formula & symmetry & theory & result \\
\hline
rhombohedral indium gallium sulfide (InGaS$_{2}$) & R3m & r2SCAN+D3(BJ) & cell volume (hexagonal axes) 284.7 Å³; number of formula units Z 3 \\
orthorhombic KGaOTe & Pmm2 & PBEsol+D3(BJ) & unit cell volume (4 atoms) 97.00 Å³ \\
orthorhombic strontium lutetium copper selenide (SrLuCuSe$_{3}$) & Cmcm & r2SCAN meta-GGA & cell volume V 571.9 Å³; number of atoms in the cell 24; volume per atom 23.83 Å³ \\
rhombohedral SiGe & R$\bar{3}$m & Tersoff (force field) & cell volume V (hexagonal axes) 255.2 Å³; number of formula units Z 6 \\